DFT results

formula & symmetry & system & method & result \\
\hline
B20 RuSi & - & - & AMSET without the carriers' screening of phonons (r²SCAN's bands fitted to HSE06's, with spin-orbit coupling) & hole mobility at 600 K (AMSET) 41 cm² V⁻¹ s⁻¹; (S²σ)_max for hole doping (AMSET, T = 600 K) 129.7 μW/(cm K²); p-type Seebeck coefficient S (10¹⁹ cm⁻³, 600 K, AMSET) 480 μV K⁻¹; p-type zT_max at 600 K for an assumed κ_lat 2.13; hole drift mobility along the second-best axis at T = 600 K from AMSET 41 cm² V⁻¹ s⁻¹; intrinsic hole–polar-phonon scattering rate at 600 K 27.4 per ps \\
Sr3GeBr2 & #12 & temperature: 600, bands: hse06, carriers: holes, doping: 19 & AMSET without the carriers' screening of phonons (r²SCAN's bands fitted to HSE06's, with spin-orbit coupling) & hole mobility at 600 K (AMSET) 2 cm² V⁻¹ s⁻¹; hole drift mobility along the second-best axis at T = 600 K from AMSET 3 cm² V⁻¹ s⁻¹; relative contribution of polar optical phonons to hole scattering in the pure crystal at 600 K 99 %; intrinsic hole–polar-phonon scattering rate at 600 K 520.3 per ps; AMSET-calculated mobility at 600 K for a hole concentration of 10¹⁹ cm⁻³ 2 cm² V⁻¹ s⁻¹; hole conductivity σ_p from AMSET (10¹⁹ holes/cm³, 600 K) 4 S/cm \\